Simulation summary

When the point defect Cr_Al in Al2Cs3Sb3 [P2_1/m] is calculated with r2SCAN+rVV10 with HSE06 band edges (remark: further charges may be stable), the ZPL (h⁺ capture at q = -1) is 0.73 eV, the reorganisation energy λ for hole capture by a centre of charge -1 is 0.21 eV, the average phonon energy for hole capture in charge state -1 is 20 meV, the lower-bound estimate of the Huang–Rhys parameter S for hole trapping in charge state -1 is 10.7, the classical barrier for nonradiative hole capture in charge state -1 is 0.33 eV and the vertical emission energy for radiative hole capture by the -1 state is 0.52 eV.

When conduction-band electrons in LiNbO3-type magnesium metastannate is calculated with r2SCAN+SOC, the maximum power factor per unit relaxation time (PF/τ) at 300 K is 2.3 ×10¹⁰ W/(m K² s), the maximum power factor per unit relaxation time (PF/τ) at 600 K is 6.5 ×10¹⁰ W/(m K² s) and the maximum power factor per unit relaxation time (PF/τ) at 900 K is 12 ×10¹⁰ W/(m K² s).

We ran r2SCAN+rVV10 on ordered FeI2.5Br0.5 [Cm] (remark: doubtful) and found that its electron effective mass m* is 1.62 mₑ.

When WNi4Ru [Cmmm] is calculated with r²SCAN, the EFG V_zz (W) is 2.24 ×10²¹ V/m², the electric field gradient asymmetry η at the tungsten nucleus is 0.66, the EFG V_zz (Ru) is -2.22 ×10²¹ V/m², the electric field gradient asymmetry η at the ruthenium nucleus is 0.05, the Ru NQCC (absolute value) is 24.7 MHz and the highest nuclear quadrupole resonance frequency of ruthenium is 7.42 MHz.

We ran HSE on Rh6ScAs4 [P-6m2] and found that its electronic density of states near the Fermi level (within about 0.4 eV) is 0.400 states/eV per atom.

When Pt7YCa2P3 [I-4m2] is calculated with r²SCAN, the plasma frequency ω_p is 2.58 eV, the Fermi velocity v_F (rms) is 3.80 ×10⁵ m/s, the ρ_0λ product is 29.8 ×10⁻¹⁶ Ω m², the ħω_p,min is 1.46 eV, the maximum plasma frequency is 2.98 eV and the ρ_0λ along the best axis is 22.6 ×10⁻¹⁶ Ω m².

When magnesium cyanamide [R-3m] (biaxial ε_∥ = +2%, (11-20) plane) is calculated with r²SCAN, the strain energy is 7.659 meV/atom and the average in-plane stress (tensile positive) is 5.798 GPa.

We ran r2SCAN+SOC on electrons in KH2PO4 [P-1] and found that its S (900 K, doping 1e+18 cm⁻³) is -553 μV/K, its S (900 K, doping 1e+19 cm⁻³) is -356 μV/K and its S (900 K, doping 1e+20 cm⁻³) is -171 μV/K.

When Ca2CeTaN4 [P2/m] is calculated with r²SCAN, the EFG V_zz (Ta) is -25.9 ×10²¹ V/m², the electric field gradient asymmetry η at the tantalum nucleus is 0.11, the Ta NQCC (absolute value) is 1989 MHz and the highest nuclear quadrupole resonance frequency of tantalum is 426 MHz.

When ordered Ge0.9Si0.1 [R3m] is calculated with r²SCAN, the modulus of rigidity is 57 GPa and the elastic modulus (E) is 136 GPa.

We ran r²SCAN on zinc molybdate [P-1] (for T = 300 K) and found that its cubic-to-harmonic force ratio in percent at classical thermal displacements is 14.

We ran r²SCAN on WAlO4 [Pmmm] and found that its electronic density of states near the Fermi level (within about 0.4 eV) is 0.192 states/eV per atom.

We ran r2SCAN shifted to the HSE06 gap on RhLaSr3O6 [R-3c] and found that its n_⊥c (λ = 589 nm) is 2.08 and its refractive index n_c at 589 nm is 2.18.

We ran r²SCAN on Zn4Ag3F12 [Im-3] and found that its mean atomic volume is 12.9 A^3/atom.

We ran r2SCAN with HSE06 band edges on the point defect V_As in SnZnAsP [I2_12_12_1] (remark: further charges may be stable) and found that its (0/-) defect level above the top of the valence band is 0.69 eV and its (0/-) defect level below the bottom of the conduction band is 0.45 eV.

We ran r2SCAN+rVV10 on Fd-3m Si(110) covered by F-43m GaP(110) and found that its work of separation W_sep is 2.81 J/m2, its smallest cross-interface atomic separation is 2.27 Å and its dipole-induced potential shift at the interface is -0.156 eV.